DFT results

Cs2FeVBr6 (Fm-3m) / r2SCAN+U / net magnetic moment 7.0 μB/formula unit